Computed values

revM11 run on BaLiN in #107 finished: calculated VBM–CBM gap = 6.22 eV
r2SCAN run on O8Ta2Te in #12 finished: calculated VBM–CBM gap = 3.31 eV
HSE06 run on Ac3K3NpO8 in #166 finished: calculated VBM–CBM gap = 2.91 eV
PBEsol+D3 run on Kr in #225, at 6 GPa finished: calculated VBM–CBM gap = 7.49 eV; vs measured: Kr (solid) at ambient pressure: band gap 11.6 eV (ionization to conduction band bottom)
r2SCAN run on Se5Sn2Sr in #11 finished: calculated VBM–CBM gap = 0.65 eV
LDA run on Cd2HgS3 in I4/mmm finished: calculated VBM–CBM gap = 0.00 eV
HSE06 run on Gd2Mn2O7 in #12 finished: calculated VBM–CBM gap = 0.00 eV
HSE06 run on C17H12O3S in #4 finished: calculated VBM–CBM gap = 1.80 eV
HSE06 run on Cs3FeO4 in #44 finished: calculated VBM–CBM gap = 2.30 eV
r2SCAN+D4 run on Cs4CuO2RbTe in #123 finished: calculated VBM–CBM gap = 0.96 eV
HSE06 run on As2GeO7 in #176 finished: calculated VBM–CBM gap = 4.79 eV
HSE06 run on Al2CaSi2 in #164 finished: calculated VBM–CBM gap = 0.00 eV; vs measured: band gap 0 eV (Al2CaSi2 type, a metal, no gap)
r2SCAN+D4 run on ordered In0.25Ga0.75As0.5P0.5 in #38 finished: calculated VBM–CBM gap = 0.94 eV
HSE06 run on K2Fe(HPO4)(H2PO4)F2 in P21 finished: calculated VBM–CBM gap = 4.22 eV
HSE06 run on AgFRaS in #129 finished: calculated VBM–CBM gap = 2.28 eV
GW (G0W0@r2SCAN) run on wurtzite SZn finished: calculated VBM–CBM gap = 3.77 eV; vs measured: band gap 3.91 eV (2H, 2 K, gap at Gamma)
DD-PBE0 run on Ba5SSe4 in Immm finished: calculated VBM–CBM gap = 3.31 eV
r2SCAN+U+rVV10 run on H6I2MnN2 in #12 finished: calculated VBM–CBM gap = 3.63 eV
HSE06 run on CuHgInTe3 in #20 finished: calculated VBM–CBM gap = 0.65 eV
HSE06 run on Cs4CaNp3O12 in Im-3m finished: calculated VBM–CBM gap = 3.27 eV
HSE06 run on CoNpO5Sr in #15 finished: calculated VBM–CBM gap = 2.50 eV
r2SCAN run on W6NiGa in Pm-3, +2.4% biaxial strain in the (110) plane finished: calculated VBM–CBM gap = 0.00 eV
HSE06 run on RbS3Sb in #4 finished: calculated VBM–CBM gap = 2.49 eV
HSE06 run on Mn2Nd5O12 in #12 (remark: 4f levels left out) finished: calculated VBM–CBM gap = 0.00 eV